With GGA-PBEsol, we obtain for Hg2Tl4Cl3F (space group C222) a volume of the conventional unit cell (Z = 2) of 628.4 Å³.